compound & space group & system & theory & result \\
\hline
Au$_{3}$AlO$_{4}$ & P-1 & - & DFT-r2SCAN & bulk modulus 143 GPa \\
CeBeH5 & Imm2 & - & DFT-r2SCAN & volume magnetization μ$_{0M}$ 0.21 T; spin polarization at E$_{F}$ 87 % \\
Ca$_{5}$TaN$_{5}$ & Pbcm & for T = 300 K & DFT-r2SCAN & lattice thermal conductivity κ$_{L}$ of an individual 100 nm crystallite along the a axis 2.9 W m-1 K-1; phonon thermal conductivity in the b direction inside one 100 nm grain 2.4 W m-1 K-1; lattice thermal conductivity along the c axis within a single 100 nm grain 3.6 W m-1 K-1 \\
LaBiO$_{2}$Br$_{2}$ & P4mm & - & r2SCAN+rVV10 shifted to the HSE06 gap & photon energy hν at the 1 per micron onset of direct absorption 3.50 eV; theoretical absorption onset energy minus bandgap 0.49 eV; photon energy hν at the 10 per micron onset of direct absorption 4.52 eV; α$_{direct}$ at λ = 589 nm 0.00 per μm; ideal solar conversion efficiency of a 0.5 micron thick PV cell without phonon-assisted absorption 1.2 % \\